First-principles data

MnTlK₂Br₆ (space group P1̄, no. 2) by r2SCAN+U+rVV10 => conventional cell volume (40 atoms) 1258 Å³
Ta₃Te₂ (space group I4/mmm, no. 139) by r2SCAN+rVV10 => conventional cell volume 223.4 Å³, number of atoms in the cell 10
Al₃Ga₂Hf (space group P4̄m2, no. 115) by HSE06 => conventional cell volume 108.2 Å³, number of atoms in the cell 6
CuThLiP₂ (space group P3m1, no. 156) by r²SCAN => conventional cell volume (Z = 1) 94.80 Å³
MnGa2Al6 (space group P-62m) by WC => conventional cell volume (Z = 1) 141.3 Å³
rock-salt YN by r2SCAN0 => conventional cell volume 116.4 Å³, number of atoms in the cell 8, volume per atom 14.55 Å³
Hg₂SeTe (space group P3m1, no. 156) by PET-OMat-S (machine-learned potential) => conventional cell volume 135.6 Å³, number of formula units Z 1
wolframite-type MgMoO4 (space group P2/c) by r2SCANh => conventional cell volume (Z = 2) 129.5 Å³, volume per atom 10.79 Å³
Zn₆PdNi (space group P4/mmm, no. 123) by r²SCAN => conventional cell volume (Z = 1) 105.8 Å³
BaGaSiF (space group P4/nmm) by PBEsol => conventional cell volume 167.8 Å³, number of formula units Z 2
AlGa₂BSb₄ (space group P3m1, no. 156) by PET-OMat-S (machine-learned potential) => conventional cell volume 216.7 Å³, number of atoms in the cell 8, volume per atom 27.09 Å³
Al₃Ga₂Sc₃N₈ (space group Pm, no. 6) by PET-OMat-S (machine-learned potential) => conventional cell volume 196.5 Å³, number of formula units Z 1, volume per atom 12.28 Å³